Computed values

tetragonal Ra₂Mn₂OSe₂F₂ (space group I4/mmm, tetragonal); r²SCAN; F-site Vzz 1.02 ×10²¹ V/m²; electric field gradient asymmetry η at the fluorine nucleus 0.00
triclinic Y₄MnZn (space group P-1, triclinic); r²SCAN; Mn-site Vzz -0.64 ×10²¹ V/m²; electric field gradient asymmetry η at the manganese nucleus 0.59; Mn quadrupolar coupling magnitude 5.07 MHz; highest zero-field quadrupole resonance frequency of the Mn nuclei 1.44 MHz; Zn-site Vzz -2.33 ×10²¹ V/m²; electric field gradient asymmetry η at the zinc nucleus 0.17
orthorhombic CaNi₂O(PO₄)₂ (space group Pnma, orthorhombic); r2SCAN+U; Ca-site Vzz 2.40 ×10²¹ V/m²; electric field gradient asymmetry η at the calcium nucleus 0.87; Ca quadrupolar coupling magnitude 2.37 MHz; highest zero-field quadrupole resonance frequency of the Ca nuclei 0.466 MHz
rhombohedral LiSm₂FeO₆ (space group R-3, rhombohedral); r2SCAN+U; O-site Vzz 8.00 ×10²¹ V/m²; electric field gradient asymmetry η at the oxygen nucleus 0.28; O quadrupolar coupling magnitude 4.95 MHz; highest zero-field quadrupole resonance frequency of the O nuclei 1.46 MHz